compound	space group	method	result
Sn3GeO8	Immm	DFT-PBEsol	lowest zone-center optical phonon frequency (negative if imaginary) 95.63 1/cm; orientation-averaged phonon thermal conductivity at room temperature 22.50 W/m·K; directionally averaged lattice thermal conductivity at room temperature without isotope scattering 23.36 W/m·K
Na4Zr2Se3S3	Cm	DFT-r2SCAN	lowest zone-center optical phonon frequency (negative if imaginary) 50.49 1/cm; one-third of the trace of the high-frequency dielectric tensor 5.728; orientationally averaged refractive index in the long-wavelength limit 2.393